crystal  space group  system  theory  remark  result
half-Heusler MnIrSn(110) slab  -  -  r²SCAN  -  surface energy per unit area 1.3 J/m²
KTaSi2O7  #127  -  r²SCAN  -  bulk modulus K 148 GPa
C8H14O8  P-1  -  r2SCAN+rVV10  -  pressure derivative of the band gap -28.5 meV/GPa; calculated band gap volume deformation potential 0.49 eV; calculated slope of the minimum direct gap vs. ln(V/V0) 0.79 eV; B 17.2 GPa
NaLiAgBi  #216  using the NaLiAgSb cell parameters  GGA-PBEsol  without LO-TO splitting  highest Γ-point phonon frequency 273 cm^-1
La4RuCu  C2/c  -  r²SCAN  -  bulk resistivity times mean free path along the axis where the product is largest 40.8 ×10⁻¹⁶ Ω m²
Co6GaSn(112) slab  #123  -  r²SCAN  -  surface energy per unit area 1.6 J/m²
Na2TlNpS4  P2/m  -  r²SCAN  -  density-of-states mass of conduction electrons 3.5 m₀; 300 K effective density of conduction-band states NC 1.7e+20 per cm³; ΔE to next CB (same spin) 0.03 eV; effective mass (holes) 1.1 m₀; hole DOS effective mass 1.5 m₀; VB effective density of states at room temperature 4.5e+19 per cm³
Fe2Co5  #12  -  r²SCAN  -  bulk resistivity times mean free path along the axis where the product is largest 8.69 ×10⁻¹⁶ Ω m²; transport spin polarisation 67 %
Zr6ZnGa  #200  -  r²SCAN  -  unscreened Drude ħω_p 3.09 eV; lowest volume plasmon energy Ep 16.16 eV; plasmonic quality factor −ε1/ε2 at 633 nm 0.34; absorptance averaged over the solar spectrum in the opaque limit 32 %; T_vis of a 10 nm film 20 %; absorptive part ε2 of the interband dielectric function averaged from 800 to 2500 nm 69
CuSbAs2  I-42d  at 600 K  r2SCAN+rVV10  -  size of cubic forces relative to harmonic forces in per cent for classical thermal motion 29; percentage of the inverse lifetime of heat-carrying phonons due to four-phonon collisions 19; percentage contribution of tunneling to thermal conductivity 5
Cmcm CsCuO(110) on P4/nmm NaMgAs(001), fit 2  -  -  r2SCAN+rVV10 with HSE06 band edges  -  valence band discontinuity ΔEv (positive if higher in the film) -0.805 eV; conduction band discontinuity ΔEc (positive if higher in the film) -0.373 eV
C3H5Br5NNb  #33  -  r2SCAN+rVV10  doubtful  conduction-band effective mass 3.45 m₀
Cu5As2  #72  -  r²SCAN  -  absorption cross section per particle volume (C_abs/V) for a small sphere immersed in water, 400 to 700 nm 12 μm²/μm³; absorption cross section per particle volume (C_abs/V) for a small sphere immersed in water, 700 to 1350 nm 7.6 μm²/μm³
WMoS2Se2  #12  atomically thin sheet, 1 ML  r²SCAN  doubtful  surface ionisation energy 5.4 eV
NiFeTa4O12  #65  -  r2SCAN+U  -  Vzz at the Ni nucleus 0.90 ×10²¹ V/m²; quadrupole asymmetry parameter for nickel 0.05; abs(CQ) for Ni 3.52 MHz; highest nuclear quadrupole resonance frequency of nickel 1.76 MHz; Vzz at the Fe nucleus 17.2 ×10²¹ V/m²; quadrupole asymmetry parameter for iron 0.28
TiO2-II  #60  K dopant on a Ti site, 1-in-8 replacement  SevenNet-l3i5+D3(BJ) (machine-learned potential)  -  substitutional energy 10.6 eV